First-principles data

* YCd₂NpO₆ (R3), 237Np Mössbauer spectroscopy: r2SCAN isomer shift against NpAl2 (Np) -38 mm/s
* Rb₂Sc₂NpSe₆ (C2/m), 237Np Mössbauer spectroscopy: r2SCAN+rVV10 isomer shift against NpAl2 (Np) -2 mm/s